## Mg3Au (space group P6_3cm, #185)
r2SCAN+SOC results
density of states within about 0.4 eV of the Fermi energy: 0.297 states/eV per atom

## Ge5STe4 (space group C2/m, #12)
optB86b-vdW results
calculated bandgap: 0.3 eV